Formula; Symmetry; Case; Method; Remark; Result
monoclinic La₄PdO₇; C2/m, no. 12; -1.5% axial strain in the [100] direction; PBEsol; -; "hole mass (harmonic mean over directions) 1.913 m_e; energy relative to the unstrained cell 1.870 meV/atom; uniaxial stress, positive in tension -2.597 GPa"
orthorhombic Mg₃P₂O₈; Cmce, no. 64; cell parameters taken from Mg₃V₂O₈; PBEsol; doubtful; hole mass (harmonic mean over directions) 2.906 m_e
cubic carbon dioxide; Pa-3, no. 205; at a pressure of 8 GPa; rVV10; doubtful; hole mass (harmonic mean over directions) 2.853 m_e
monoclinic La₂Y₂TeSe₃At₄; Cm, no. 8; -; r2SCAN+D3(BJ)-ATM; -; hole mass (harmonic mean over directions) 0.640 m_e
MgCd3Zn2S6; P31m; -; r2SCAN; -; hole mass (harmonic mean over directions) 0.528 m_e
cubic Lu₂Ni₂O₇; Fd-3m, no. 227; -; PBEsol; -; "hole mass (harmonic mean over directions) 1.499 m_e; shear modulus (Hill average) 114.1 GPa; Young's modulus (Hill average) 290.8 GPa; elastic constant C11 353.3 GPa; elastic constant C12 145.0 GPa"
trigonal Ba₃Zr₂PbO₉; P-3m1, no. 164; -; vdW-DF-cx; doubtful; hole mass (harmonic mean over directions) 1.227 m_e
monoclinic MgSiS₃; C2/c, no. 15; -; PBEsol; -; hole mass (harmonic mean over directions) 1.075 m_e
orthorhombic CdZn₄Se₃Te₂; Imm2, no. 44; -; r2SCAN; -; hole mass (harmonic mean over directions) 0.268 m_e
In2AlP3; Imm2; on the lattice of In2AlAs3; PBEsol; -; hole mass (harmonic mean over directions) 0.141 m_e
orthorhombic Pb₂HfTiO₆; Imm2, no. 44; -; optB86b-vdW; -; hole mass (harmonic mean over directions) 1.190 m_e
rhombohedral InGaMgO₄; R3m, no. 160; biaxially strained by +0.8% in the (0001) plane; revTPSS; doubtful; hole mass (harmonic mean over directions) 2.863 m_e